NbMn2S4 (#12) by SevenNet-0 (machine-learned potential) -> shear modulus (VRH average) 34.84 GPa, modulus of elasticity (Hill average) 92.38 GPa, Poisson's ratio (Voigt–Reuss–Hill average) 0.326, longitudinal wave velocity of the polycrystalline aggregate 5.212 km/s, polycrystalline transverse sound velocity 2.650 km/s, θD^el 352.1 K